Simulation summary

Calculations on Y3Mg2Rh3Zn (Amm2) with r²SCAN yield an elastic constant (C11) of 125 GPa, an elastic constant (C12) of 78.6 GPa, an elastic constant (C13) of 81.9 GPa, an elastic constant (C22) of 133 GPa, an elastic constant (C23) of 62.5 GPa and an elastic constant (C33) of 124 GPa.

With r2SCAN+rVV10, we obtain for BaYCuTe3 (Cmcm, no. 63) an elastic constant (C11) of 86.7 GPa, an elastic constant (C12) of 30.8 GPa, an elastic constant (C13) of 17.3 GPa, an elastic constant (C22) of 58.8 GPa, an elastic constant (C23) of 26.4 GPa and an elastic constant (C33) of 85.8 GPa.

With r2SCAN+rVV10, we obtain for Rb2Ba3Cu2Sb2S10 (C2/m, no. 12) an elastic constant (C44) of 18.8 GPa, an elastic constant (C55) of 17.7 GPa, an elastic constant (C66) of 16.8 GPa, an elastic constant (C15) of -4.5 GPa, an elastic constant (C25) of -1.8 GPa and an elastic constant (C35) of -7.1 GPa.

With r²SCAN, we obtain for Cd2BeO3 (Cmc21, no. 36) an elastic constant (C44) of 55.5 GPa, an elastic constant (C55) of 43.1 GPa and an elastic constant (C66) of 32.0 GPa.

Calculations on TiRu6Si5 (Cmmm) with r²SCAN yield an elastic constant (C11) of 440 GPa, an elastic constant (C12) of 233 GPa, an elastic constant (C13) of 155 GPa, an elastic constant (C22) of 431 GPa, an elastic constant (C23) of 154 GPa and an elastic constant (C33) of 515 GPa.

With r²SCAN, we obtain for CaMg5Ga2 (Immm, no. 71) an elastic constant (C11) of 66.5 GPa, an elastic constant (C12) of 23.8 GPa, an elastic constant (C13) of 33.7 GPa, an elastic constant (C22) of 101 GPa, an elastic constant (C23) of 13.4 GPa and an elastic constant (C33) of 76.5 GPa.

With r2SCAN+rVV10, we obtain for BaSnP2Se8 (P-3) an elastic constant (C15) of -4.0 GPa.

Calculations on AgB4O6F (C2, no. 5) with r²SCAN yield an elastic constant (C11) of 140 GPa, an elastic constant (C12) of 44.9 GPa, an elastic constant (C13) of 13.7 GPa, an elastic constant (C22) of 166 GPa, an elastic constant (C23) of 12.4 GPa and an elastic constant (C33) of 31.9 GPa.